First-principles data

Compound & Symmetry & Functional & Remark & Result \\
\hline
Li2TiOsO6 & No. 146 & DFT-r2SCAN & - & magnetic moment per formula unit 0.00 μB \\
Mg11HfBeSi11As24 & P1 & r²SCANh & - & total spin moment 0.00 μB per formula unit \\
Mn5Ni6Al & No. 71 & HSE03 & another spin order may be lower & net moment per formula unit 26.00 μB \\
MoNi4 & No. 166 & DFT-PBEsol & another spin order may be lower & magnetic moment 1.70 μB/formula unit \\